Computed values

r²SCAN+U run on MgAlCrO4 spinel [Imma], at 300 K finished: κ_L = 42 W m-1 K-1, isotopically pure lattice thermal conductivity = 42 W m-1 K-1, lattice thermal conductivity at a grain size of 100 nm = 18 W m-1 K-1, thermal diffusivity of the lattice = 15 mm²/s, constant-volume heat capacity = 2.86 MJ/(m³ K), heat-capacity-weighted anharmonic phonon linewidth as a percentage of frequency = 0.56
r²SCAN+rVV10 run on monoclinic PoO(TeO3) [C2/c] finished: bulk elastic modulus = 49 GPa
r²SCAN+rVV10 run on In2Se3 [R-3c], at 600 K finished: κ_L = 1.1 W m-1 K-1, isotopically pure lattice thermal conductivity = 1.1 W m-1 K-1, lattice thermal conductivity at a grain size of 100 nm = 0.93 W m-1 K-1, thermal diffusivity of the lattice = 0.69 mm²/s, constant-volume heat capacity = 1.61 MJ/(m³ K), heat-capacity-weighted anharmonic phonon linewidth as a percentage of frequency = 7.1
r2SCAN run on orthorhombic Ba2Pd2Pt [Immm] (remark: metallic, and in good metals electrons carry most of the heat) finished: bulk/shear modulus ratio = 3.07, longitudinal sound velocity v_L = 3.20 km/s, speed of sound (transverse waves) = 1.53 km/s, Debye-averaged speed of sound = 1.72 km/s, Debye temperature (Θ_D) = 174 K, minimum lattice contribution to the thermal conductivity = 0.40 W m-1 K-1
r²SCAN+rVV10 run on K3WOS3Cl [Pca21] finished: pressure coefficient of the band gap dE_g/dP = -2.8 meV/GPa, calculated slope of E_g versus the natural logarithm of volume = 0.06 eV, calculated a_V (lowest direct gap) = 0.06 eV, bulk modulus B = 22.4 GPa
r2SCAN run on orthorhombic SiC [Pbam] finished: net magnetization = 0.0 μB per atom
r²SCAN+U run on orthorhombic SrCo(AsO4)(OH) [P212121] finished: E_above_hull = 0.0 meV/atom, ρ = 4.72 g/cm3
r²SCAN+rVV10 run on CsErZnTe3 [Cmcm], at 300 K finished: single-grain lattice thermal conductivity κ_l (a axis, 100 nm grain) = 1.5 W m-1 K-1, lattice thermal conductivity along the b axis within a single 100 nm grain = 0.38 W m-1 K-1, lattice thermal conductivity κ_L of an individual 100 nm crystallite along the c axis = 0.97 W m-1 K-1
r²SCAN+rVV10 run on monoclinic Rb2TeCl4F2 [C2/m] finished: electron effective mass for density of states calculations = 3.3 m_0, effective density of states in the conduction band at 300 K = 1.5e+20 cm⁻³, CB1–CB2 separation = 0.42 eV, effective hole mass = 2.4 m_0, m*_DOS,h = 8.3 m_0, N_v at 300 K = 6e+20 cm⁻³
r²SCAN + spin-orbit coupling run on tetragonal GaAs [P42/mnm] (remark: The undoped crystal's own electrons and holes change the coefficient by 10 μV/K or more up to 10¹⁸ per cm³ at 900 K, and the second set's often at heavier doping and lower temperature too. Those values hang on the gap, and on giving electrons and holes the same relaxation time. r2SCAN usually makes a gap too narrow. HSE06 gives these bands a gap of 1.24 eV) finished: undoped electrical conductivity over relaxation time at 600 K = 0.00057 ×10¹⁸ per Ω m s, undoped electrical conductivity over relaxation time at 900 K = 0.022 ×10¹⁸ per Ω m s
r²SCAN+D3(BJ)-ATM run on monoclinic Ca2Ti2SnO8 [C2/m] finished: volume per atom = 13 A^3/atom
r²SCAN+U run on MgMn(SeO4)2 [I-4m2] finished: bulk/shear modulus ratio = 2.42, longitudinal sound velocity v_L = 5.83 km/s, speed of sound (transverse waves) = 3.01 km/s, Debye-averaged speed of sound = 3.37 km/s, Debye temperature (Θ_D) = 440 K, minimum lattice contribution to the thermal conductivity = 1.3 W m-1 K-1